DFT-r2SCAN gives monoclinic ZrTi4Ru (space group No. 12) an imaginary part of the interband dielectric function at 3 eV of 20 and an imaginary part of the interband dielectric function at 5 eV of 10.